| Crystal | Symmetry | Method | Result |
|---|---|---|---|
| Hg2Be2STe3 | Pmm2, no. 25 | DFT (PBEsol) | conventional cell volume 204.6 Å³; number of formula units Z 1; volume per atom 25.58 Å³ |
| VO(AsO4) | P4/n | DFT (PBE) | cell volume V (Z = 2) 206.5 Å³; volume per atom 14.75 Å³ |
| Al3P2As | I-4m2, no. 119 | MACE-MPA-0 (machine-learned potential) | volume of the unit cell (12 atoms) 257.9 Å³ |
| ReLi5N4 | Pmmn, no. 59 | r2SCAN+rVV10 | unit cell volume (Z = 2) 212.6 Å³; volume per atom 10.63 Å³ |